V3Cr3Ga2 (space group Pmm2); PBE; volume of the unit cell (Z = 1) 103.6 Å³; volume per atom 12.95 Å³
IrSi (space group Pm-3m, No. 221); PBE; cell volume 27.16 Å³; number of atoms in the cell 2; volume per atom 13.58 Å³